Task: estimate the DFT (r2SCAN) result for Na3Cu(CO3)(PO4) (P21/m).
Answer: volume of the conventional unit cell (26 atoms) 297.4 Å³ and volume per atom 11.44 Å³

Q: What does MACE-MPA-0 (machine-learned potential) give for Cs2TeI6 (Fm-3m)?
A: The volume of the unit cell (Z = 4) is 1783 Å³.

Task: estimate the DFT (r2SCAN) result for BiLi2O4Sb (Pmma, No. 51).
Answer: cell volume V 210.7 Å³, number of formula units Z 2 and volume per atom 13.17 Å³

Q: What does BLYP give for AgInSn2 (P4/mmm, No. 123)?
A: The volume of the conventional unit cell is 112.0 Å³, the number of formula units Z is 1 and the volume per atom is 28.01 Å³.